- Ca3AuGa3Ge2 in P-62m: r²SCAN ε_1 at 633 nm 7.7, imaginary part of the dielectric function at 633 nm 31
- Ca2Ge4Ir3Pt in P-4m2: r²SCAN ε_1 at 633 nm -8.9, imaginary part of the dielectric function at 633 nm 12
- Ir2TaZr in Pmma: r²SCAN ε_1 at 633 nm 8.0, imaginary part of the dielectric function at 633 nm 25
- Cu6Si2Y in P4/mmm: r²SCAN ε_1 at 633 nm -8.9, imaginary part of the dielectric function at 633 nm 12